1. lithium formate monohydrate (CH₃LiO₃): r²SCAN and r²SCAN+rVV10 (remark: signs depend on the cell's orientation) r13 -1.70 pm/V, r42 -1.67 pm/V, r33 1.41 pm/V, r51 -0.86 pm/V, r23 -0.02 pm/V
2. InGaAsSb (space group Pmm2), -3% uniaxial strain along [100]: MACE-MPA-0+D3(BJ) (machine-learned potential) mean atomic volume 28 Å3/atom
3. SrNi2Si3 (space group Cmcm): r2SCAN meta-GGA imaginary part of the interband dielectric function at 3 eV 13, imaginary part of the interband dielectric function at 5 eV 11
4. ZrRhP (zirconium rhodium phosphide) (space group Pnma), electrons in the conduction band: HSE06 + spin-orbit coupling peak relaxation-time-normalized power factor at 300 K 6.1 ×10¹⁰ W/(m K² s), peak relaxation-time-normalized power factor at 600 K 13 ×10¹⁰ W/(m K² s), peak relaxation-time-normalized power factor at 900 K 17 ×10¹⁰ W/(m K² s)
5. wurtsalt ZnZrN₂, at 300 K: r2SCAN meta-GGA size of cubic forces relative to harmonic forces in per cent for classical thermal motion 15, Γ_4ph as a percentage of Γ_total for heat-carrying phonons 9, 100 × κ_C/(κ_P + κ_C) 3
6. CdSiCl₆ (space group R3̄): evGW0@r²SCAN theoretical lowest direct bandgap 5.052 eV
7. NbNi₂Ga intermetallic (space group Fm3̄m), on the lattice of VNi2Ga: r2SCAN meta-GGA lowest optical-branch frequency at the BZ center (negative for an imaginary mode) 172.8 cm⁻¹
8. Sc₇In₃ intermetallic (space group Immm): r2SCAN meta-GGA fractional change in magnetic moment per fractional change in volume 0.15, bulk modulus (K) 68.4 GPa
9. Sc5PS5 (space group C2/m): r2SCAN meta-GGA spectral width of the indefinite-permittivity range 0.00 eV, average imaginary part of the interband relative permittivity (800–2500 nm) 5.6
10. LaRhTl intermetallic (space group P6̄2m): r2SCAN meta-GGA R(450 nm) 54 %, R(550 nm) 53 %, R(633 nm) 52 %, R(650 nm) 52 %
11. Tl₃Sc₂PaTe₆ (thallium scandium protactinium telluride) (space group C2/m): r²SCAN+rVV10 nearest-neighbour Sc–Te distance 2.96 Å, nearest-neighbour Pa–Te distance 3.09 Å, nearest-neighbour Tl–Te distance 3.36 Å
12. Sc₃IrGa₃ intermetallic (space group C2/m): r2SCAN meta-GGA nearest-neighbour Ir–Ga distance 2.46 Å, NN Ga–Ga separation 2.52 Å, nearest-neighbour Sc–Ir distance 2.79 Å, nearest-neighbour Sc–Ga distance 2.85 Å
13. AgC₃N₂H₆S (space group P1̄): r²SCAN+rVV10 averaged Ag self-IFC 54 N/m, averaged C self-IFC 792 N/m, averaged N self-IFC 675 N/m, averaged H self-IFC 240 N/m, averaged S self-IFC 213 N/m
14. CuIn₂PSe₂ (space group I4̄m2), at 600 K: r²SCAN+rVV10 a-axis lattice thermal conductivity 4.2 W m⁻¹ K⁻¹, LTC along the b-axis 4.2 W m⁻¹ K⁻¹, lattice thermal conductivity κ_l in the c direction 3.2 W m⁻¹ K⁻¹
15. AlB₃N₄ (space group Cm), +0.8% uniaxial strain along [100]: r²SCAN+rVV10 a-axis lattice constant 5.845 Å, b-axis lattice constant 2.593 Å, lattice parameter c 9.135 Å, crystallographic density D_x 2.816 g/cm3, ⟨d_NN⟩ 1.512 Å, smallest first-neighbour distance of boron 1.465 Å
16. Sr₃ZnPdO₆ (strontium zinc palladium oxide) (space group R3̄c), vacant Pd site (VPd), in the growth that favours it most: r²SCAN with HSE06 band edges (remark: further charges may be stable) formation energy (E_F = E_g/2) 3.98 eV
17. diiridium trisulfide (space group Pbcn): r²SCAN + spin-orbit coupling valence-band spin-splitting energy 0.00 meV, VB spin-splitting coefficient α 0.00 eV Å, spin splitting of the conduction band 0.00 meV, spin-splitting strength α in the conduction band 0.00 eV Å
18. Rh₅Zn intermetallic (space group P4/mmm), +0.8% biaxial strain in the (001) plane: DFT (PBEsol) electronic density of states near the Fermi level (within about 0.2 eV) 1.251 states/eV per atom, strain energy E_s 2.087 meV per atom, avg. in-plane stress (+ = tension) 2.788 GPa
19. Cu₂GaFeO₄ (copper gallium iron oxide) (space group P6̄m2), +0.75% shear strain between [1-100] and [0001]: HSE06 hybrid DFT ⟨d_NN⟩ 1.886 Å, smallest first-neighbour distance of iron 2.021 Å, longest Fe bond length in the first coordination shell 2.023 Å
20. BaW2O6 (space group C2/m): r²SCAN+U elastic constant C11 168 GPa, elastic constant C12 114 GPa, elastic constant C13 48.9 GPa, elastic constant C22 184 GPa, elastic constant C23 55.9 GPa, elastic constant C33 98.5 GPa
21. Lu₃Tl₅ intermetallic (space group Cmcm): r2SCAN meta-GGA intraband plasma frequency 3.78 eV, root-mean-square Fermi velocity 5.54 ×10⁵ m/s, bulk resistivity × electron mean free path 20.2 ×10⁻¹⁶ Ω m², min. plasma freq. 3.59 eV, maximum plasma frequency 4.08 eV, product of bulk resistivity and mean free path (ρ_0λ) along the optimal axis 18.3 ×10⁻¹⁶ Ω m²
22. ordered ScGa₀.₅Al₀.₅ (space group P4/mmm): r2SCAN meta-GGA (remark: metallic, and in good metals electrons carry most of the heat) ratio of bulk modulus to shear modulus 1.97, longitudinal wave speed c_L 5.79 km/s, shear-wave speed c_s 3.19 km/s, average acoustic velocity 3.55 km/s, Debye temperature 397 K, amorphous limit of the lattice thermal conductivity 0.95 W m⁻¹ K⁻¹
23. Nb₃C₂ (niobium carbide) (space group P3̄m1): vdW-DF3-opt2 ΔH_f -0.6 eV/atom
24. a-Se-Ge-As (30 at.% Ge and 10 at.% As, balance Se): r²SCAN+D3 (remark: a learned potential made the glass) ΔE_f -0.149 eV/atom
25. AgMn(SeO₄)₂ (space group P1̄): r2SCAN meta-GGA mean atomic volume 13 Å3/atom
26. SrBiFeNbO₆ (space group R3): PBEsol+SOC magnetization M 0.4 μ_B/atom
27. Pt₆Cu₂Al intermetallic (space group P4₂/mnm): r2SCAN meta-GGA CIE 1976 lightness 85, CIE a* 0.00, colour coordinate b* 5, colour coordinate C* (CIELAB) 5
28. gallium mononitride, defect pair of Mn replacing Ga and Zn replacing Ga (MnGa–ZnGa): HSE06 hybrid DFT E(+1/0) - E_VBM 0.87 eV, E_CBM - E(+1/0) 2.33 eV, E(0/-1) - E_VBM 1.32 eV, E_CBM - E(0/-1) 1.88 eV, E(-1/-2) - E_VBM 2.29 eV, E_CBM - E(-1/-2) 0.91 eV
29. NaSmMgCl₆ (sodium samarium magnesium chloride) (space group P3̄1c): r²SCAN+rVV10 ΔH_f -2.4 eV/atom
30. Mg₂MnI₄Br₂ (space group C2/m): HSE06 hybrid DFT theoretical energy gap 3.7 eV
31. Y10In3Te3 (space group P-62m): r2SCAN meta-GGA ΔH_f -0.9 eV/atom
32. FrLiMgPo₂ (space group I4̄m2): r²SCAN+rVV10 electric field gradient (EFG) V_zz at francium nuclei -4.09 ×10²¹ V/m², (V_xx − V_yy)/V_zz at the Fr site 0.00, electric field gradient (EFG) V_zz at lithium nuclei -0.006 ×10²¹ V/m², (V_xx − V_yy)/V_zz at the Li site 0.00, Li NQCC (absolute value) 0.0056 MHz, frequency of the uppermost Li NQR line 0.0028 MHz